compound; symmetry; case; method; remark; result
Ga2AsSe4; P4/nnc, #126; -; r²SCAN+rVV10; -; "nearest neighbours (Ga–Se) 2.41 Å; nearest neighbours (As–As) 2.70 Å"
Hf2SnC MAX phase; P63/mmc; -; LAK; -; energy of formation -0.68 eV/atom
Ga4GeSb2Se; I-42m, #121; valence-band holes; HSE06 + SOC; -; "Seebeck coefficient at 600 K (doping 1e+18 per cm³) 514 μV/K; Seebeck coefficient at 600 K (doping 1e+19 per cm³) 329 μV/K; Seebeck coefficient at 600 K (doping 1e+20 per cm³) 164 μV/K; Seebeck coefficient at 600 K (doping 1e+21 per cm³) 67 μV/K"
LiClF2; P63/mmc; -; PBEsol; without LO-TO splitting; top optical phonon 612 cm-1